Calculated properties

Q: What does PBEsol+DMFT give for Nb3W3PtAl (space group R3)?
A: The electronic specific-heat coefficient γ is 24.488 mJ/(mol K²).

Q: What does GGA-PBEsol give for stannite Cu2CdSiTe4 (space group I-42m)?
A: The lowest zone-center optical phonon frequency (negative if imaginary) is 39.92 cm^-1, the average linear CTE at 300 K is 7.446 ×10⁻⁶ K⁻¹, the mode-averaged Grüneisen parameter at T = 300 K is 0.866, the heat capacity C_p at 300 K is 190.96 J/(mol K) and the standard entropy at 298.15 K is 324.40 J/(mol K).

Task: estimate the r²SCAN result for Sr6NiPt (space group P-31c).
Answer: hull distance 56 meV atom⁻¹, crystal binding energy relative to isolated atoms 2.89 eV atom⁻¹, electronic density of states at the Fermi level N(E_F) 0.63 per eV per atom, bare electronic specific heat coefficient γ 11.84 mJ/(mol K²), calculated density 3.86 g cm⁻³ and ΔH_f (incl. SOC) -0.238 eV atom⁻¹

Task: estimate the r2SCAN+U result for MnCrTi(PO4)3 (space group R3c).
Answer: phonon contribution to the entropy (T = 50 K) 16 J/(mol K), phonon contribution to the entropy (T = 100 K) 65 J/(mol K), phonon contribution to the entropy (T = 200 K) 180 J/(mol K), phonon contribution to the entropy (T = 298 K) 283 J/(mol K), phonon contribution to the entropy (T = 600 K) 524 J/(mol K) and phonon contribution to the entropy (T = 1000 K) 731 J/(mol K)

Q: What does GGA-PBEsol give for YInN2 (space group I4_1/amd)?
A: The heat capacity C_p at 300 K is 85.28 J/(mol K), the standard entropy at 298.15 K is 94.24 J/(mol K) and the mean long-wavelength refractive index is 3.063.

Q: What does a learned potential, harmonic, on a structure that the potential relaxed and DFT didn't give for Ga8Si7CO28 (space group P1)?
A: The upper edge divided by lower edge of the lowest-frequency gap in the phonon spectrum computed with a machine-learning force field (1 without a gap) is 1.02, the vibrational zero-point energy calculated with a machine learning force field is 94.2 meV atom⁻¹ and the vibrational entropy at 298 K by a learned potential is 634 J/(mol K).

Task: estimate the r²SCAN result for BaPtIn3 (space group P4/nmm).
Answer: hull distance 0.0 meV atom⁻¹, crystal binding energy relative to isolated atoms 3.68 eV atom⁻¹, electronic density of states at the Fermi level N(E_F) 0.53 per eV per atom, bare electronic specific heat coefficient γ 6.20 mJ/(mol K²), calculated density 8.33 g cm⁻³ and ΔH_f (incl. SOC) -0.689 eV atom⁻¹

Task: estimate the GGA-PBEsol result for YTi2Al9 (space group P-3m1).
Answer: average linear CTE at 300 K 12.49 ×10⁻⁶ K⁻¹, mode-averaged Grüneisen parameter at T = 300 K 1.643, heat capacity C_p at 300 K 275.8 J/(mol K) and standard entropy at 298.15 K 290.4 J/(mol K)

Q: What does r2SCAN+rVV10 give for La2Se5 (space group Cmcm)?
A: The hull distance is 67 meV atom⁻¹, the crystal binding energy relative to isolated atoms is 4.82 eV atom⁻¹, the electronic density of states at the Fermi level N(E_F) is 0.16 per eV per atom, the bare electronic specific heat coefficient γ is 2.59 mJ/(mol K²) and the calculated density is 6.25 g cm⁻³.

Task: estimate the r²SCAN result for HfZrSn (space group P-62m).
Answer: hull distance 20 meV atom⁻¹, crystal binding energy relative to isolated atoms 5.58 eV atom⁻¹, electronic density of states at the Fermi level N(E_F) 0.47 per eV per atom, bare electronic specific heat coefficient γ 3.30 mJ/(mol K²), calculated density 9.52 g cm⁻³ and ΔH_f (incl. SOC) -0.482 eV atom⁻¹

Q: What does r²SCAN give for Sc4TaN5 (space group Immm)?
A: The hull distance is 37 meV atom⁻¹, the crystal binding energy relative to isolated atoms is 6.83 eV atom⁻¹, the electronic density of states at the Fermi level N(E_F) is 0.17 per eV per atom, the bare electronic specific heat coefficient γ is 4.1 mJ/(mol K²), the calculated density is 6.47 g cm⁻³ and the ΔH_f (incl. SOC) is -2.025 eV atom⁻¹.

Q: What does r²SCAN give for NbGaSi (space group Cmcm)?
A: The hull distance is 0.0 meV atom⁻¹, the crystal binding energy relative to isolated atoms is 5.13 eV atom⁻¹, the electronic density of states at the Fermi level N(E_F) is 0.22 per eV per atom, the bare electronic specific heat coefficient γ is 1.53 mJ/(mol K²) and the calculated density is 6.85 g cm⁻³.

Task: estimate the r²SCAN result for Zr2Pt9Zn (space group P4/mmm).
Answer: hull distance 0.0 meV atom⁻¹, crystal binding energy relative to isolated atoms 6.23 eV atom⁻¹, electronic density of states at the Fermi level N(E_F) 0.55 per eV per atom, bare electronic specific heat coefficient γ 15.6 mJ/(mol K²), calculated density 17.59 g cm⁻³ and ΔH_f (incl. SOC) -0.863 eV atom⁻¹

Task: estimate the PBEsol+DMFT result for CoNiPt2 (space group Pmmm) (1 + 1 superlattice).
Answer: electronic specific-heat coefficient γ 48.28 mJ/(mol K²)

Q: What does PBEsol+DMFT give for Mn3Ge2 (space group R-3m)?
A: The electronic specific-heat coefficient γ is 52.15 mJ/(mol K²).

Task: estimate the r²SCAN result for Tl5Pu3O12 (space group P-62m).
Answer: hull distance 115 meV atom⁻¹, crystal binding energy relative to isolated atoms 4.63 eV atom⁻¹, electronic density of states at the Fermi level N(E_F) 0.22 per eV per atom, bare electronic specific heat coefficient γ 10.4 mJ/(mol K²), calculated density 8.80 g cm⁻³ and ΔH_f (incl. SOC) -1.941 eV atom⁻¹